Computed values

1. rutile-type zirconia: DFT (PBE) cell volume V (Z = 2) 78.99 Å³
2. RuRh5Al6 (space group Immm): DFT (PBEsol) cell volume V 314.3 Å³, number of formula units Z 2
3. Cs2P4S11 (space group C2): r2SCAN+rVV10 cell volume V (34 atoms) 894.9 Å³
4. Pb2V2O5(SeO3)2 (space group P-1): DFT (PBE) cell volume V 506.3 Å³, number of formula units Z 2
5. monoclinic Ba<sub>2</sub>ZnO<sub>3</sub> (space group C2/c): DFT (PBEsol) cell volume V 816.5 Å³, number of atoms in the cell 48
6. orthorhombic SrZn<sub>2</sub>GaGe (space group Fmm2): vdW-DF3-opt2 cell volume V 397.0 Å³, number of atoms in the cell 20, volume per atom 19.85 Å³
7. vacancy-ordered double perovskite potassium hexachlorohafnate: r2SCAN meta-GGA cell volume V 992.8 Å³, number of formula units Z 4, volume per atom 27.58 Å³
8. Ca3In4Al2 (space group C2/m): DFT (PBEsol) cell volume V (Z = 2) 441.5 Å³
9. triclinic Ba<sub>6</sub>Al<sub>4</sub>(B<sub>6</sub>O<sub>13</sub>)(B<sub>6</sub>O<sub>14</sub>)(BO<sub>3</sub>)<sub>2</sub> (space group P-1): revPBE cell volume V (114 atoms) 1524 Å³
10. ZnGaAsBr (space group P63/mmc): r2SCAN+rVV10 cell volume V (Z = 4) 393.8 Å³
11. tetragonal MgTl<sub>2</sub>CdF<sub>6</sub> (space group P4/mmm): r2SCAN meta-GGA cell volume V (10 atoms) 154.6 Å³
12. tetragonal Y<sub>3</sub>Ru<sub>2</sub>Zn (space group P4/mmm): PET-MAD-S 1.6 (machine-learned potential) cell volume V 123.5 Å³, number of atoms in the cell 6